Computed values

formula & symmetry & system & method & remark & result \\
\hline
SrGa4O7 & C2/c & +1.6% uniaxial strain along [001], other dimensions held & HSE06 & without LO-TO splitting & highest Γ-point phonon frequency 826 1/cm \\
RbTlGa$_{2}$Cl$_{8}$ (rubidium thallium gallium chloride) & R$\bar{3}$ & - & r2SCAN+rVV10 & - & energy above the ground-state hull 5 meV atom⁻¹; cohesive energy (E$_{coh}$) 3.25 eV per atom; density ρ 3.39 g/cc; SOC-corrected formation energy -1.584 eV per atom \\
Y2PdGe2 & C2/m & - & r2SCAN & - & Y 4d partial density of states at the Fermi level per eV per Y atom 0.63; Pd 4d partial density of states at the Fermi level per eV per Pd atom 0.22; Ge 4s partial density of states at the Fermi level per eV per Ge atom 0.013; Ge 4p partial density of states at the Fermi level per eV per Ge atom 0.23 \\
La$_{2}$IrPdAs$_{2}$O$_{2}$ & P$\bar{4}$m2 & - & r2SCAN & - & DOS(E$_{F}$) (with SOC) 0.41 per eV per atom \\